1. CdBe2Se3 (space group Fdd2): r2SCAN+rVV10 unit cell volume 1951 Å³, number of formula units Z 16, volume per atom 20.32 Å³
2. wurtzite BeSe (space group P63mc): PET-OMAD-S (machine-learned potential) unit cell volume 67.64 Å³, number of atoms in the cell 4
3. YNiLiSi2 (space group I-4m2, No. 119): mBEEF unit cell volume 154.2 Å³, number of atoms in the cell 10
4. Hf2N2Se (space group Immm): PET-OMat-S (machine-learned potential) unit cell volume 177.0 Å³, number of atoms in the cell 10
5. MgSn3O4 (space group Amm2, No. 38): PBE+D3(BJ) unit cell volume 274.9 Å³, number of atoms in the cell 16
6. ZnCd2HgS3Se (space group Pm, No. 6): AM05 unit cell volume 195.8 Å³, number of atoms in the cell 8, volume per atom 24.48 Å³
7. InGa3AlP4As (space group Cm, No. 8): DFT (PBEsol) unit cell volume 432.1 Å³, number of formula units Z 2, volume per atom 21.60 Å³
8. Ba2IrRh3Ga10 (space group Cm): DFT (PBEsol) unit cell volume 610.2 Å³, number of formula units Z 2